Simulation summary

Crystal, Symmetry, Method, Result
Ti8O5N3F8, #123, r2SCAN, unit cell volume (24 atoms) 256.3 Å³
CdPbTe2, #160, SevenNet-l3i5 (machine-learned potential), unit cell volume (hexagonal axes) 502.5 Å³; number of atoms in the cell 12
delta-titanium(II) hydride, #225, SCAN, unit cell volume (Z = 4) 84.72 Å³
silver thioaluminate, #115, r2SCAN, unit cell volume 84.76 Å³; number of atoms in the cell 4
Cu4SiPS4, #82, r2SCAN, unit cell volume (Z = 2) 348.0 Å³
AgCuBrI, #160, PBE+D3(BJ), unit cell volume (hexagonal axes) 349.2 Å³; number of formula units Z 3
Pd3K2S4, #69, HSE06, unit cell volume (36 atoms) 866.5 Å³; volume per atom 24.07 Å³
Bi3Sn2Cs4As, #8, r2SCAN, unit cell volume 962.0 Å³; number of atoms in the cell 20
ZnK2Cs2Sb2, #166, TPSSh, unit cell volume (hexagonal axes) 1013 Å³; number of formula units Z 3
dizinc stannate, #74, r2SCAN, unit cell volume 652.8 Å³; number of atoms in the cell 56
Co2YGe2, #139, r²SCAN+rVV10, unit cell volume (10 atoms) 153.7 Å³
NiCu2F8, #60, r²SCAN+U, unit cell volume 468.2 Å³; number of formula units Z 4; volume per atom 10.64 Å³